Computed values

## GaSI [Pca21]
DFT-r2SCAN results
electronic contribution to the dielectric constant from r2SCAN: 4.69

## calcium selenate [Cmce]
DFT-r2SCAN results
electronic contribution to the dielectric constant from r2SCAN: 2.84

## ordered AgAlTe<sub>1.5</sub>Se<sub>0.5</sub> [C2]
DFT-r2SCAN results
electronic contribution to the dielectric constant from r2SCAN: 7.27

## MoBa<sub>3</sub>O<sub>6</sub> [Fm-3m]
DFT-r2SCAN results
electronic contribution to the dielectric constant from r2SCAN: 4.43

## Pb<sub>5</sub>TlCs<sub>6</sub>Br<sub>18</sub> [P-1]
DFT-r2SCAN results
electronic contribution to the dielectric constant from r2SCAN: 4.87

## Li6MgCd3Sb2O12 [P2]
DFT-r2SCAN results
electronic contribution to the dielectric constant from r2SCAN: 3.77